First-principles data

| Crystal | Case | Functional | Computed min. direct gap [eV] |
|---|---|---|---|
| R8 germanium(11-20) surface | 7.4 Å thick hydrogen-passivated film | PBEsol | 1.228 |